Q: What does HSE06 hybrid DFT give for Ba2LaTaO6 (R-3, no. 148) (+2.4% axial strain along [1-100] at fixed cross-section)?
A: The lowest optical phonon at the zone centre (negative if imaginary) is 39.61 cm⁻¹.

Task: estimate the r2SCAN meta-GGA result for KMnHfS3 (Cmcm).
Answer: states at the Fermi level per eV per atom of its element (Mn 3d) 0.37, states at the Fermi level per eV per atom of its element (Hf 5d) 0.64 and states at the Fermi level per eV per atom of its element (S 3p) 0.047

Task: estimate the DFT (PBEsol) result for CaWO4 (I41/amd).
Answer: shear modulus (Hill average) 26.99 GPa, Young's modulus (Hill average) 72.69 GPa, energy relative to the I41/a structure 53.04 meV/atom, Poisson's ratio (Hill average) 0.346 and longitudinal speed of sound in a polycrystal 4.647 km/s
In experiments on CaWO4 (I41/a), the shear modulus is 37 GPa and the Young's modulus is 96 GPa. In experiments on CaWO4 (tetragonal, I41/a), the Poisson's ratio is 0.31 (293 K, Hill average of single-crystal elastic constants) and the longitudinal speed of sound is 4.697 km/s (293 K, Hill average of single-crystal elastic constants).

Q: What does r2SCAN meta-GGA give for a dilute solid solution of tin in NiSi2 (nickel disilicide) (Fm-3m, no. 225)?
A: The heat of solution of Sn is 1.30 eV, the heat of solution of Sn at saturation is 1.30 eV, the change of volume by one atom of Sn is 11.3 Å³ and the binding energy of Sn with a vacancy is 0.42 eV.

Task: estimate the r2SCAN+rVV10 with HSE06 band edges result for BiO2(11-1) on top of SnO2(110).
Answer: valence offset (film less substrate) 0.424 eV and conduction offset (film less substrate) -0.120 eV

Q: What does r2SCAN meta-GGA give for Ag2Au2Sn (P4/mbm)?
A: The resistivity times mean free path along worst axis is 13.5 ×10⁻¹⁶ Ω m².

Q: What does HSE06 hybrid DFT give for a sheet of Sn2SeTe (-1% biaxial strain in its plane)?
A: The electron effective mass is 0.14 m_e.

Q: What does r2SCAN+rVV10 give for a MgCl2(0001)/B6P(10-11) junction, fit 3?
A: The work of separation is 0.190 J/m², the shortest distance across is 3.47 Å and the interface dipole is -0.160 eV.

Task: estimate the r2SCAN+U result for MgZn15V16O48 (P1, no. 1).
Answer: bulk modulus 164 GPa

Task: estimate the HSE06 hybrid DFT result for F_{O} in amorphous aluminum-oxygen (40 at.% Al and 60 at.% O) (remark: this method failed its lab check; a learned potential made the glass; the carrier often lies away from the defect).
Answer: standard deviation over sites of the transition level above valence band (0/-1) 0.69 eV and standard deviation over sites of the transition level above valence band (+1/-1) 0.46 eV

Q: What does r2SCAN+U give for Sr4AmTi5O15 (C2/m)?
A: The theoretical band gap is 0.00 eV.

Task: estimate the r2SCAN meta-GGA result for Co4NiGa5 (P4/mmm, no. 123).
Answer: plasma frequency 4.06 eV, rms Fermi velocity 4.57 ×10⁵ m/s, resistivity times mean free path 15.0 ×10⁻¹⁶ Ω m², lowest plasma frequency 4.04 eV, highest plasma frequency 4.09 eV and resistivity times mean free path along best axis 14.9 ×10⁻¹⁶ Ω m²

Task: estimate the r2SCAN meta-GGA result for Ba5Rh3 (P63/mcm).
Answer: states at the Fermi level per eV per atom of its element (Ba 5d) 0.51 and states at the Fermi level per eV per atom of its element (Rh 4d) 0.23

Task: estimate the r2SCAN+rVV10 result for matlockite-type barium fluorobromide (P4/nmm, no. 129) (temperature: 600 K).
Answer: lattice thermal conductivity within one 100 nm grain (a) 1.3 W/(m K), lattice thermal conductivity within one 100 nm grain (b) 1.3 W/(m K) and lattice thermal conductivity within one 100 nm grain (c) 0.98 W/(m K)

Task: estimate the r2SCAN meta-GGA result for V10Si6P (P-31m, no. 162).
Answer: field gradient Vzz (Si) 3.27 ×10²¹ V/m², field gradient's asymmetry (Si) 0.81, field gradient Vzz (P) -1.66 ×10²¹ V/m² and field gradient's asymmetry (P) 0.00

Q: What does r2SCAN meta-GGA give for Mg2Au5Zn (Pbam, no. 55)?
A: The mean interband ε2 from 800 to 2500 nm is 37.